Y2CSe [P63/mmc], Cl substituting for Se, 1 in 8; PBEsol; DOS near E$_{F}$ (about ±0.4 eV): 0.155 states/eV per atom
Ba$_{2}$MnNbO$_{6}$ [Fm$\bar{3}$m, #225], non-spin-polarized; PBEsol; DOS near E$_{F}$ (about ±0.4 eV): 0.583 states/eV per atom; energy relative to the FM-initialized state: 731.7 meV per Mn atom
ZnNbF$_{6}$ [R$\bar{3}$, #148], neutral F self-interstitial, 32 atoms/cell; r2SCAN+SOC (remark: doubtful: the average over energy may be far from the value at the Fermi level itself, and can even change the other way); DOS near E$_{F}$ (about ±0.4 eV): 0.772 states/eV per atom
CaY3Pt8 [P3m1], neutral Y vacancy (next to 12 Pt and 4 Y), 36-atom cell; HSE06; DOS near E$_{F}$ (about ±0.4 eV): 0.443 states/eV per atom
Zr$_{2}$Rh$_{3}$Si [R$\bar{3}$m, #166], neutral Si antisite on the Rh site, 24 atoms/cell; HISS; DOS near E$_{F}$ (about ±0.4 eV): 0.440 states/eV per atom
L10 AuCu [P4/mmm], Mo substituting for Cu, 1 in 16; r2SCAN+rVV10; DOS near E$_{F}$ (about ±0.4 eV): 0.370 states/eV per atom
ordered Ba$_{0.5}$Ca$_{0.5}$RhGe [P4mm, #99], Ge-site Si (site 2 of 2), 1/8 substitution; HSE12s; DOS near E$_{F}$ (about ±0.4 eV): 0.405 states/eV per atom
La3Pt4Zn4 [C2/m], neutral La vacancy (12-fold site), 33-atom cell; HSE06; DOS near E$_{F}$ (about ±0.4 eV): 0.404 states/eV per atom